Crystal & System & Functional & Remark & Binding energy for (N$_\text{O}$-P$_\text{Si}$)[4−] formed from N$_\text{O}$[−] + P$_\text{Si}$[3−] (positive = bound) [eV] \\
\hline
hafnon (hafnium orthosilicate) & pair made of nitrogen substituting for oxygen and phosphorus substituting for silicon & DFT (r2SCAN) & N_O–P_Si(-4) has rearranged away from the named sites; some electrons of N_O–P_Si(-4) may be the host's own; some electrons of P_Si(-3) may be the host's own & -0.54 \\